{"compound": "PtGeSe4", "space_group": "C2/m", "system": "at 300 K", "method": "r2SCAN+rVV10", "lattice thermal conductivity (κ_l) along [100] [W/mK]": 2.6, "b-axis lattice thermal conductivity [W/mK]": 21, "κ_L,c [W/mK]": 21}
{"compound": "Na₂Cr₂TiS₆", "space_group": "C2/m, #12", "system": "600 K", "method": "r2SCAN meta-GGA", "lattice thermal conductivity (k_L) [W/mK]": 1.7, "lattice thermal conductivity without isotope scattering [W/mK]": 1.7, "lattice contribution to the thermal conductivity with 100 nm grains [W/mK]": 1.5, "lattice thermal diffusivity α_L [mm²/s]": 0.81, "heat capacity at constant volume (C_v) [MJ/(m³ K)]": 2.09, "heat-capacity-weighted relative anharmonic linewidth (% of phonon frequency)": 5.3}
{"compound": "Ba₂ZnSi₂S₇", "space_group": "C2/c, #15", "system": "300 K", "method": "r2SCAN+rVV10", "lattice thermal conductivity (κ_l) along [100] [W/mK]": 1.9, "b-axis lattice thermal conductivity [W/mK]": 2.0, "κ_L,c [W/mK]": 2.1}
{"compound": "alpha-osmium tetraphosphide", "space_group": "P2₁/c, #14", "system": "300 K", "method": "r2SCAN meta-GGA", "lattice thermal conductivity (κ_l) along [100] [W/mK]": 19, "b-axis lattice thermal conductivity [W/mK]": 19, "κ_L,c [W/mK]": 25}
{"compound": "Cu₂CdSnTe₂S₂", "space_group": "Fmm2, #42", "system": "300 K", "method": "r2SCAN+rVV10", "lattice thermal conductivity (κ_l) along [100] [W/mK]": 4.2, "b-axis lattice thermal conductivity [W/mK]": 3.7, "κ_L,c [W/mK]": 2.5}
{"compound": "Sr₆NiRu₂O₁₂", "space_group": "C2/m, #12", "system": "600 K", "method": "r2SCAN+U", "lattice thermal conductivity (κ_l) along [100] [W/mK]": 1.9, "b-axis lattice thermal conductivity [W/mK]": 2.1, "κ_L,c [W/mK]": 1.9}
{"compound": "SrUP2S8", "space_group": "P42/mbc", "system": "at 300 K", "method": "r2SCAN+rVV10", "lattice thermal conductivity (k_L) [W/mK]": 1.7, "lattice thermal conductivity without isotope scattering [W/mK]": 1.7, "lattice contribution to the thermal conductivity with 100 nm grains [W/mK]": 0.99, "lattice thermal diffusivity α_L [mm²/s]": 1.1, "heat capacity at constant volume (C_v) [MJ/(m³ K)]": 1.48, "heat-capacity-weighted relative anharmonic linewidth (% of phonon frequency)": 2.1}
{"compound": "Sr₃SF₃", "space_group": "R3̄, #148", "system": "300 K", "method": "r2SCAN meta-GGA", "lattice thermal conductivity (k_L) [W/mK]": 3.8, "lattice thermal conductivity without isotope scattering [W/mK]": 3.8, "lattice contribution to the thermal conductivity with 100 nm grains [W/mK]": 2.5, "lattice thermal diffusivity α_L [mm²/s]": 2.2, "heat capacity at constant volume (C_v) [MJ/(m³ K)]": 1.75, "heat-capacity-weighted relative anharmonic linewidth (% of phonon frequency)": 2.5}
{"compound": "Ag₂Mg₂TeO₆", "space_group": "C2/m, #12", "system": "300 K", "method": "r2SCAN meta-GGA", "lattice thermal conductivity (κ_l) along [100] [W/mK]": 9.6, "b-axis lattice thermal conductivity [W/mK]": 9.5, "κ_L,c [W/mK]": 17}
{"compound": "Ni₃Mo₂O₈(TeO₃)", "space_group": "C2/m, #12", "system": "300 K", "method": "r2SCAN+U", "lattice thermal conductivity (κ_l) along [100] [W/mK]": 5.3, "b-axis lattice thermal conductivity [W/mK]": 4.9, "κ_L,c [W/mK]": 3.9}
{"compound": "Ba₃LaInO₆", "space_group": "R3̄c, #167", "system": "600 K", "method": "r2SCAN meta-GGA", "lattice thermal conductivity (κ_l) along [100] [W/mK]": 1.5, "b-axis lattice thermal conductivity [W/mK]": 1.5, "κ_L,c [W/mK]": 2.6}
{"compound": "BaHfSi₃O₉", "space_group": "P6̄c2, #188", "system": "300 K", "method": "r2SCAN meta-GGA", "lattice thermal conductivity (k_L) [W/mK]": 2.8, "lattice thermal conductivity without isotope scattering [W/mK]": 2.8, "lattice contribution to the thermal conductivity with 100 nm grains [W/mK]": 1.9, "lattice thermal diffusivity α_L [mm²/s]": 1.4, "heat capacity at constant volume (C_v) [MJ/(m³ K)]": 1.94, "heat-capacity-weighted relative anharmonic linewidth (% of phonon frequency)": 1.8}
{"compound": "A-type lanthanum(III) oxide", "system": "300 K", "method": "r2SCAN meta-GGA", "lattice thermal conductivity (κ_l) along [100] [W/mK]": 3.9, "b-axis lattice thermal conductivity [W/mK]": 3.9, "κ_L,c [W/mK]": 3.9}
{"compound": "MgPdTeO₆", "space_group": "P3̄1c, #163", "system": "600 K", "method": "r2SCAN meta-GGA", "lattice thermal conductivity (k_L) [W/mK]": 7.6, "lattice thermal conductivity without isotope scattering [W/mK]": 7.7, "lattice contribution to the thermal conductivity with 100 nm grains [W/mK]": 5.6, "lattice thermal diffusivity α_L [mm²/s]": 2.3, "heat capacity at constant volume (C_v) [MJ/(m³ K)]": 3.36, "heat-capacity-weighted relative anharmonic linewidth (% of phonon frequency)": 2.1}
{"compound": "Ba₇Ti₂Nb₄O₂₁", "space_group": "R3̄m, #166", "system": "300 K", "method": "r2SCAN meta-GGA", "lattice thermal conductivity (κ_l) along [100] [W/mK]": 3.4, "b-axis lattice thermal conductivity [W/mK]": 3.4, "κ_L,c [W/mK]": 2.9}
{"compound": "B31 nickel monosilicide", "system": "600 K", "method": "r2SCAN meta-GGA", "remark": "metallic, and in good metals electrons carry most of the heat; by r2SCAN, their part is 79 W/(m K) at 300 K; the lattice part leaves out scattering by electrons, so may be too high", "lattice thermal conductivity (k_L) [W/mK]": 5.6, "lattice thermal conductivity without isotope scattering [W/mK]": 5.6, "lattice contribution to the thermal conductivity with 100 nm grains [W/mK]": 4.3, "lattice thermal diffusivity α_L [mm²/s]": 1.7, "heat capacity at constant volume (C_v) [MJ/(m³ K)]": 3.36, "heat-capacity-weighted relative anharmonic linewidth (% of phonon frequency)": 2.2}
{"compound": "MnAsO₄·H₂O", "space_group": "C2/c, #15", "system": "300 K", "method": "r2SCAN+U", "lattice thermal conductivity (k_L) [W/mK]": 6.1, "lattice thermal conductivity without isotope scattering [W/mK]": 6.1, "lattice contribution to the thermal conductivity with 100 nm grains [W/mK]": 4.6, "lattice thermal diffusivity α_L [mm²/s]": 2.6, "heat capacity at constant volume (C_v) [MJ/(m³ K)]": 2.37, "heat-capacity-weighted relative anharmonic linewidth (% of phonon frequency)": 2.4}
{"compound": "zinc-blende indium(III) arsenide", "system": "600 K", "method": "r2SCAN+rVV10", "lattice thermal conductivity (k_L) [W/mK]": 11, "lattice thermal conductivity without isotope scattering [W/mK]": 11, "lattice contribution to the thermal conductivity with 100 nm grains [W/mK]": 4.7, "lattice thermal diffusivity α_L [mm²/s]": 7.3, "heat capacity at constant volume (C_v) [MJ/(m³ K)]": 1.45, "heat-capacity-weighted relative anharmonic linewidth (% of phonon frequency)": 2.3}
{"compound": "ordered inverse spinel dizinc stannate", "space_group": "P4₁22, #91", "system": "300 K", "method": "r2SCAN meta-GGA", "lattice thermal conductivity (k_L) [W/mK]": 9.6, "lattice thermal conductivity without isotope scattering [W/mK]": 9.7, "lattice contribution to the thermal conductivity with 100 nm grains [W/mK]": 4.2, "lattice thermal diffusivity α_L [mm²/s]": 3.4, "heat capacity at constant volume (C_v) [MJ/(m³ K)]": 2.81, "heat-capacity-weighted relative anharmonic linewidth (% of phonon frequency)": 2.2}
{"compound": "Sr₂GeAsN", "space_group": "P2₁/m, #11", "system": "600 K", "method": "r2SCAN meta-GGA", "lattice thermal conductivity (κ_l) along [100] [W/mK]": 1.2, "b-axis lattice thermal conductivity [W/mK]": 1.6, "κ_L,c [W/mK]": 1.1}
{"compound": "2-manganese tetraphosphide", "system": "300 K", "method": "r2SCAN meta-GGA", "lattice thermal conductivity (κ_l) along [100] [W/mK]": 62, "b-axis lattice thermal conductivity [W/mK]": 54, "κ_L,c [W/mK]": 55}
{"compound": "Ac₂O₂Se", "space_group": "P3̄m1, #164", "system": "600 K", "method": "r2SCAN meta-GGA", "lattice thermal conductivity (k_L) [W/mK]": 4.6, "lattice thermal conductivity without isotope scattering [W/mK]": 4.6, "lattice contribution to the thermal conductivity with 100 nm grains [W/mK]": 3.3, "lattice thermal diffusivity α_L [mm²/s]": 2.7, "heat capacity at constant volume (C_v) [MJ/(m³ K)]": 1.74, "heat-capacity-weighted relative anharmonic linewidth (% of phonon frequency)": 3.0}
{"compound": "BaYAgSe₂S", "space_group": "Cmcm, #63", "system": "600 K", "method": "r2SCAN+rVV10", "lattice thermal conductivity (k_L) [W/mK]": 1.2, "lattice thermal conductivity without isotope scattering [W/mK]": 1.2, "lattice contribution to the thermal conductivity with 100 nm grains [W/mK]": 1.0, "lattice thermal diffusivity α_L [mm²/s]": 0.77, "heat capacity at constant volume (C_v) [MJ/(m³ K)]": 1.60, "heat-capacity-weighted relative anharmonic linewidth (% of phonon frequency)": 4.5}
{"compound": "Ca₃BN₃", "space_group": "P6₃/m, #176", "system": "300 K", "method": "r2SCAN meta-GGA", "lattice thermal conductivity (κ_l) along [100] [W/mK]": 7.5, "b-axis lattice thermal conductivity [W/mK]": 7.5, "κ_L,c [W/mK]": 10}
{"compound": "TaNiGa", "space_group": "F4̄3m, #216", "system": "300 K", "method": "r2SCAN meta-GGA", "lattice thermal conductivity (k_L) [W/mK]": 27, "lattice thermal conductivity without isotope scattering [W/mK]": 28, "lattice contribution to the thermal conductivity with 100 nm grains [W/mK]": 11, "lattice thermal diffusivity α_L [mm²/s]": 11, "heat capacity at constant volume (C_v) [MJ/(m³ K)]": 2.48, "heat-capacity-weighted relative anharmonic linewidth (% of phonon frequency)": 0.47}
{"compound": "iridium sesquisulfide", "space_group": "R3̄c, #167", "system": "300 K", "method": "r2SCAN meta-GGA", "lattice thermal conductivity (k_L) [W/mK]": 32, "lattice thermal conductivity without isotope scattering [W/mK]": 33, "lattice contribution to the thermal conductivity with 100 nm grains [W/mK]": 14, "lattice thermal diffusivity α_L [mm²/s]": 15, "heat capacity at constant volume (C_v) [MJ/(m³ K)]": 2.15, "heat-capacity-weighted relative anharmonic linewidth (% of phonon frequency)": 0.29}
{"compound": "Li₂EuSiO₄", "space_group": "P3₁21, #152", "system": "300 K", "method": "r2SCAN meta-GGA", "lattice thermal conductivity (k_L) [W/mK]": 3.5, "lattice thermal conductivity without isotope scattering [W/mK]": 3.5, "lattice contribution to the thermal conductivity with 100 nm grains [W/mK]": 2.5, "lattice thermal diffusivity α_L [mm²/s]": 1.3, "heat capacity at constant volume (C_v) [MJ/(m³ K)]": 2.60, "heat-capacity-weighted relative anharmonic linewidth (% of phonon frequency)": 2.1}
{"compound": "CrVO4-type titanium(III) orthophosphate", "system": "600 K", "method": "r2SCAN+U", "lattice thermal conductivity (k_L) [W/mK]": 8.3, "lattice thermal conductivity without isotope scattering [W/mK]": 8.4, "lattice contribution to the thermal conductivity with 100 nm grains [W/mK]": 6.4, "lattice thermal diffusivity α_L [mm²/s]": 2.6, "heat capacity at constant volume (C_v) [MJ/(m³ K)]": 3.17, "heat-capacity-weighted relative anharmonic linewidth (% of phonon frequency)": 2.4}
{"compound": "palladium(IV) fluoride", "space_group": "Fdd2, #43", "system": "300 K", "method": "r2SCAN meta-GGA", "lattice thermal conductivity (k_L) [W/mK]": 3.9, "lattice thermal conductivity without isotope scattering [W/mK]": 4.0, "lattice contribution to the thermal conductivity with 100 nm grains [W/mK]": 2.9, "lattice thermal diffusivity α_L [mm²/s]": 1.5, "heat capacity at constant volume (C_v) [MJ/(m³ K)]": 2.65, "heat-capacity-weighted relative anharmonic linewidth (% of phonon frequency)": 2.3}
{"compound": "SrYO(BO3)", "space_group": "Pnma", "system": "at 600 K", "method": "r2SCAN meta-GGA", "lattice thermal conductivity (κ_l) along [100] [W/mK]": 1.7, "b-axis lattice thermal conductivity [W/mK]": 2.5, "κ_L,c [W/mK]": 1.7}
{"compound": "CuIn₃P₂Te₂", "space_group": "P4̄m2, #115", "system": "300 K", "method": "r2SCAN+rVV10", "lattice thermal conductivity (κ_l) along [100] [W/mK]": 12, "b-axis lattice thermal conductivity [W/mK]": 12, "κ_L,c [W/mK]": 7.8}
{"compound": "CsAuS₃", "space_group": "C2/c, #15", "system": "300 K", "method": "r2SCAN+rVV10", "lattice thermal conductivity (k_L) [W/mK]": 0.78, "lattice thermal conductivity without isotope scattering [W/mK]": 0.78, "lattice contribution to the thermal conductivity with 100 nm grains [W/mK]": 0.69, "lattice thermal diffusivity α_L [mm²/s]": 0.58, "heat capacity at constant volume (C_v) [MJ/(m³ K)]": 1.35, "heat-capacity-weighted relative anharmonic linewidth (% of phonon frequency)": 4.1}